[DFT-r2SCAN] Ba4Bi2Cd2O12 (space group No. 8): cell volume (40 atoms) = 656.8 Å³, volume per atom = 16.42 Å³
[r2SCAN+rVV10] BiNaPb2S4 (space group No. 129): unit-cell volume (Z = 2) = 401.3 Å³
[DFT-r2SCAN] Ba3Ga3O14SbSi2 (space group No. 150): volume of the unit cell (23 atoms) = 325.4 Å³
[DFT-r2SCAN] Hf7Nb(P2O7)8 (space group P1): cell volume (80 atoms) = 1176 Å³
[PET-OMat-S (machine-learned potential)] PtZr2 (space group No. 71): unit-cell volume = 120.3 Å³, number of formula units Z = 2, volume per atom = 20.05 Å³
[PET-OMAD-S (machine-learned potential)] AgIn4 (space group No. 87): cell volume (10 atoms) = 232.6 Å³
[r2SCAN+SOC] Ca2RuRhN2 (space group Pmmm): conventional cell volume (Z = 1) = 94.81 Å³, volume per atom = 15.80 Å³
[DFT-r2SCAN] antiperovskite Mn3NSn (space group No. 221): unit cell volume = 68.25 Å³, number of formula units Z = 1
[optB86b-vdW] Ti6ZnSb2 (space group P-62m): unit-cell volume = 160.3 Å³, number of formula units Z = 1
[rigid-ion Morse (force field)] LiNbO3-type NiO3Ti: cell volume V (hexagonal axes) = 304.8 Å³, number of formula units Z = 6
[DFT-PBEsol] HfSTe (space group No. 12): conventional cell volume (12 atoms) = 311.4 Å³
[DFT-HSE06] ordered CdGeAs0.5P1.5 (space group No. 5): unit cell volume (16 atoms) = 370.4 Å³